Formula & Symmetry & Theory & Result \\
\hline
C$_8$H$_{20}$Cl$_2$N$_2$O$_3$Pt & P$\bar{1}$ & r2SCAN+rVV10 shifted to the HSE06 gap & principal refractive index at 589 nm (axis inclined 14° to c) 1.74; refractive index for 589 nm light polarised at an angle of 11° to the b-axis 1.78; refractive index n at 18° from [100] (λ = 589 nm) 1.80 \\
SrGaTaO$_5$ & C2/c & r2SCAN shifted to the HSE06 gap & refractive index at 589 nm nearly parallel to a* 1.94; refractive index at 589 nm for light polarized along b 1.94; principal refractive index at 589 nm (axis inclined 8° to c) 1.96 \\